DFT results

formula	space group	case	method	remark	result
Mg3InBi	#2	-	r2SCAN+rVV10	-	ρ × λ (worst axis) 21.9 ×10⁻¹⁶ Ω m²
C10H11ClN3O4P	#2	-	r2SCAN+rVV10	-	distance to the convex hull 351 meV per atom; cohesive energy (E_coh) 4.78 eV per atom; theoretical density 1.60 g/cc
CaRhTeO6	#149	-	DFT (r2SCAN)	-	pressure derivative of the band gap -11.5 meV/GPa; computed bandgap volume deformation potential α_V 1.15 eV; computed a_V (lowest direct gap) 0.84 eV; log-log slope of magnetic moment versus volume 0.09; bulk modulus under hydrostatic loading 100 GPa
HfIr2	#141	(114) face	DFT (r2SCAN)	-	γ_surf 2.7 J/m2
Ca2Fe7O11	#12	(110) face, top layer O, then FeO (out of FeO2) and O, from the bulk band edges	DFT (r2SCAN)	-	E_vac − E_VBM 4.7 eV
CaAsN	#11	-	DFT (r2SCAN)	-	As NQCC (absolute value) 110 MHz; highest NQR transition frequency for As 56.4 MHz; principal component of the electric field gradient at the nitrogen site 6.41 ×10²¹ V/m²; EFG asymmetry parameter η at the N site 0.02; N NQCC (absolute value) 3.17 MHz; highest NQR transition frequency for N 2.39 MHz
Mg3Rh3Ga2B	#189	-	DFT (r2SCAN)	-	plasma frequency 2.86 eV; √⟨v_F²⟩ 4.02 ×10⁵ m/s; interconnect figure of merit ρλ 26.3 ×10⁻¹⁶ Ω m²; minimum plasma frequency 2.48 eV; largest intraband plasma frequency 3.51 eV; figure of merit ρλ along the optimal transport axis 17.8 ×10⁻¹⁶ Ω m²
Sc_Ti at the TiSi(101)/Si(001) interface	-	1.69×10¹⁴ per cm²	DFT (r2SCAN)	an idealized interface; this method failed its lab check	ΔE_seg (TiSi bulk → interface) -0.13 eV; ΔSBH for electrons (doped − undoped) 0.00 eV